Simulation summary

Within r2SCAN, rubidium potassium rhodium fluoride (RbKRhF6) (P3m1, no. 156) is found to have a number of 4p electrons per rubidium atom in filled states of 6.0, a normalized first moment of the occupied Rb 4p projected density of states about the VBM of -8.35 eV, a number of 3p electrons per potassium atom in filled states of 6.0, a normalized first moment of the occupied K 3p projected density of states about the VBM of -11.45 eV, a number of 4d electrons per rhodium atom in filled states of 6.6 and a normalized first moment of the occupied Rh 4d projected density of states about the VBM of -3.34 eV.
yttrium silver fluoride (YAg2F6) (C2/m, no. 12) was studied in r2SCAN, where its number of 4d electrons per silver atom in filled states equals 9.6, its normalized first moment of the occupied Ag 4d projected density of states about the VBM equals -1.55 eV, its number of 4d electrons per yttrium atom in filled states equals 0.9, its normalized first moment of the occupied Y 4d projected density of states about the VBM equals -4.26 eV, its number of 2p electrons per fluorine atom in filled states equals 5.6 and its normalized first moment of the occupied F 2p projected density of states about the VBM equals -3.56 eV.
the Ba-Sr-In-Ga compound Ba3Sr3InGa2 (P-62m, no. 189) was studied in r2SCAN, where its number of 4s electrons per gallium atom in filled states equals 1.7, its occupied Ga 4s band center relative to the Fermi level equals -5.48 eV, its number of 4p electrons per gallium atom in filled states equals 3.3 and its occupied Ga 4p band center relative to the Fermi level equals -0.76 eV.
Within r2SCAN, calcium copper silicide (CaCuSi) (I41md, no. 109) is found to have a number of 3d electrons per copper atom in filled states of 9.7, an occupied Cu 3d band center relative to the Fermi level of -3.37 eV, a number of 3p electrons per silicon atom in filled states of 3.8 and an occupied Si 3p band center relative to the Fermi level of -2.18 eV.
Within r2SCAN, zirconium bismuth telluride (Zr3Bi2Te) (Cmcm, no. 63) is found to have a number of 5s electrons per tellurium atom in filled states of 1.6, an occupied Te 5s band center relative to the Fermi level of -12.84 eV, a number of 5p electrons per tellurium atom in filled states of 4.3 and an occupied Te 5p band center relative to the Fermi level of -4.65 eV.
Within r²SCAN+rVV10, C11H10N2O5S (P-1) is found to have a number of 2p electrons per nitrogen atom in filled states of 3.4, a normalized first moment of the occupied N 2p projected density of states about the VBM of -3.85 eV, a number of 3p electrons per sulfur atom in filled states of 1.2 and a normalized first moment of the occupied S 3p projected density of states about the VBM of -7.47 eV.
Rh2NaGeAs (I4mm, no. 107) was studied in r2SCAN, where its number of 4d electrons per rhodium atom in filled states equals 8.3, its occupied Rh 4d band center relative to the Fermi level equals -3.02 eV, its number of 4s electrons per germanium atom in filled states equals 1.5, its occupied Ge 4s band center relative to the Fermi level equals -8.98 eV, its number of 4p electrons per germanium atom in filled states equals 2.7 and its occupied Ge 4p band center relative to the Fermi level equals -3.75 eV.
Within r²SCAN+U+rVV10, CoH2Br2 (C2/m, no. 12) is found to have a number of 3d electrons per cobalt atom in filled states of 7.3, a normalized first moment of the occupied Co 3d projected density of states about the VBM of -3.39 eV, a number of 1s electrons per hydrogen atom in filled states of 1.0, a normalized first moment of the occupied H 1s projected density of states about the VBM of -3.93 eV, a number of 4p electrons per bromine atom in filled states of 5.5 and a normalized first moment of the occupied Br 4p projected density of states about the VBM of -2.03 eV.
Within r2SCAN, strontium lanthanum copper oxide (Sr2LaCu3O7) (Pmmm, no. 47) is found to have a number of 2p electrons per oxygen atom in filled states of 5.1 and an occupied O 2p band center relative to the Fermi level of -2.84 eV.
Within r2SCAN, barium titanium ruthenium oxide (Ba10TiRu4O20) (Fmm2, no. 42) is found to have a number of 5p electrons per barium atom in filled states of 5.9, an occupied Ba 5p band center relative to the Fermi level of -12.18 eV, a number of 3d electrons per titanium atom in filled states of 2.0, an occupied Ti 3d band center relative to the Fermi level of -4.22 eV, a number of 4d electrons per ruthenium atom in filled states of 5.9 and an occupied Ru 4d band center relative to the Fermi level of -3.81 eV.
C16H22Br6F2N2Sn (P-1, no. 2) was studied in r²SCAN+rVV10, where its number of 2p electrons per nitrogen atom in filled states equals 3.5, its normalized first moment of the occupied N 2p projected density of states about the VBM equals -7.44 eV, its number of 1s electrons per hydrogen atom in filled states equals 0.6, its normalized first moment of the occupied H 1s projected density of states about the VBM equals -5.54 eV, its number of 5s electrons per tin atom in filled states equals 1.2 and its normalized first moment of the occupied Sn 5s projected density of states about the VBM equals -7.30 eV.
rubidium strontium plutonium bromide (Rb2SrPuBr6) (P21/c, no. 14) was studied in r²SCAN+U, where its number of 4p electrons per rubidium atom in filled states equals 6.0, its normalized first moment of the occupied Rb 4p projected density of states about the VBM equals -13.12 eV, its number of 6d electrons per plutonium atom in filled states equals 1.0, its normalized first moment of the occupied Pu 6d projected density of states about the VBM equals -5.36 eV, its number of 5f electrons per plutonium atom in filled states equals 6.0 and its normalized first moment of the occupied Pu 5f projected density of states about the VBM equals -0.36 eV.